Calculated properties

Crystal; Symmetry; Theory; Result
InPt5Ni2La2; #127; r²SCAN; "electric field gradient Vzz at Ni -3.54 ×10²¹ V/m²; ηQ(Ni) 0.89"
Na2UB2O7; C2/c; r²SCAN; "electric field gradient Vzz at B 3.08 ×10²¹ V/m²; ηQ(B) 0.29; unsigned quadrupole coupling constant (QCC) of B 3.02 MHz; highest NQR transition frequency for B 1.53 MHz"
Au5Cu2Pd5; #12; r²SCAN; "electric field gradient Vzz at Cu -0.50 ×10²¹ V/m²; ηQ(Cu) 0.08; unsigned quadrupole coupling constant (QCC) of Cu 2.64 MHz; highest NQR transition frequency for Cu 1.32 MHz"
C4H8N2O2S; #2; r2SCAN+rVV10; "electric field gradient Vzz at S -21.4 ×10²¹ V/m²; ηQ(S) 0.89; unsigned quadrupole coupling constant (QCC) of S 35.8 MHz; highest NQR transition frequency for S 20.1 MHz"
LaRhGeSi2; I4mm; r²SCAN; "electric field gradient Vzz at La 0.76 ×10²¹ V/m²; ηQ(La) 0.00; unsigned quadrupole coupling constant (QCC) of La 3.77 MHz; highest NQR transition frequency for La 0.808 MHz; electric field gradient Vzz at Rh -2.66 ×10²¹ V/m²; ηQ(Rh) 0.00"
Al2MnGe; #63; r²SCAN; "electric field gradient Vzz at Mn 1.45 ×10²¹ V/m²; ηQ(Mn) 0.96; unsigned quadrupole coupling constant (QCC) of Mn 11.5 MHz; highest NQR transition frequency for Mn 3.07 MHz; electric field gradient Vzz at Al 1.72 ×10²¹ V/m²; ηQ(Al) 0.75"
AlAu4Ca; #63; r²SCAN; "electric field gradient Vzz at Ca -1.21 ×10²¹ V/m²; ηQ(Ca) 0.74; unsigned quadrupole coupling constant (QCC) of Ca 1.19 MHz; highest NQR transition frequency for Ca 0.240 MHz; electric field gradient Vzz at Al 1.84 ×10²¹ V/m²; ηQ(Al) 0.94"
IrSbAs; #14; r²SCAN; "electric field gradient Vzz at Sb 13.6 ×10²¹ V/m²; ηQ(Sb) 0.85; unsigned quadrupole coupling constant (QCC) of Sb 178 MHz; highest NQR transition frequency for Sb 48.2 MHz; electric field gradient Vzz at As -11.8 ×10²¹ V/m²; ηQ(As) 0.67"
GaZn3; #139; r²SCAN; "electric field gradient Vzz at Ga 0.73 ×10²¹ V/m²; ηQ(Ga) 0.00; unsigned quadrupole coupling constant (QCC) of Ga 3.01 MHz; highest NQR transition frequency for Ga 1.50 MHz"
Na4Ga3Ge3O12I; P-43n; r²SCAN; "electric field gradient Vzz at O 10.4 ×10²¹ V/m²; ηQ(O) 0.48; unsigned quadrupole coupling constant (QCC) of O 6.43 MHz; highest NQR transition frequency for O 1.85 MHz; electric field gradient Vzz at I 0.00 ×10²¹ V/m²"
PdSrP; #194; r²SCAN; "electric field gradient Vzz at Sr -3.11 ×10²¹ V/m²; ηQ(Sr) 0.00; unsigned quadrupole coupling constant (QCC) of Sr 22.9 MHz; highest NQR transition frequency for Sr 3.82 MHz; electric field gradient Vzz at P -4.84 ×10²¹ V/m²; ηQ(P) 0.00"
Ga2Hf6B; #189; r²SCAN; "electric field gradient Vzz at Ga 9.64 ×10²¹ V/m²; ηQ(Ga) 0.00; unsigned quadrupole coupling constant (QCC) of Ga 39.8 MHz; highest NQR transition frequency for Ga 19.9 MHz; electric field gradient Vzz at B -1.14 ×10²¹ V/m²; ηQ(B) 0.00"
Ru4MnV3; #166; r²SCAN; electric field gradient Vzz at Mn 0.02 ×10²¹ V/m²
Cu2RhZr3; #65; r²SCAN; "electric field gradient Vzz at Rh -3.09 ×10²¹ V/m²; ηQ(Rh) 0.79; electric field gradient Vzz at Cu -0.62 ×10²¹ V/m²; ηQ(Cu) 0.03; unsigned quadrupole coupling constant (QCC) of Cu 3.30 MHz; highest NQR transition frequency for Cu 1.65 MHz"
V2FePt3; Cmmm; r²SCAN; "electric field gradient Vzz at V -1.98 ×10²¹ V/m²; ηQ(V) 0.17; unsigned quadrupole coupling constant (QCC) of V 2.49 MHz; highest NQR transition frequency for V 0.531 MHz; electric field gradient Vzz at Fe 0.63 ×10²¹ V/m²; ηQ(Fe) 0.86"
RuPuB4; #65; r²SCAN; "electric field gradient Vzz at Ru 3.09 ×10²¹ V/m²; ηQ(Ru) 0.74; unsigned quadrupole coupling constant (QCC) of Ru 34.3 MHz; highest NQR transition frequency for Ru 9.48 MHz"